Calculated properties

Calculations on antisite Ge on the Sn sublattice in ordered AgSn$_{0.5}$Ge$_{0.5}$S$_{2}$ (Pmn2$_{1}$, orthorhombic) with r2SCAN with HSE06 band edges yield a transition level above valence band (0/-2) of 1.83 eV and a transition level below conduction band (0/-2) of 0.36 eV.
Calculations on the (101) surface of YZn$_{12}$ (I4/mmm, tetragonal) (top layer Zn, then 4 Zn and, on the other side, top layer Zn, then YZn$_{4}$) with DFT-r2SCAN yield a mean surface energy of 1.07 J/m² and a mean tensile surface stress averaged over directions of 0.7 N/m.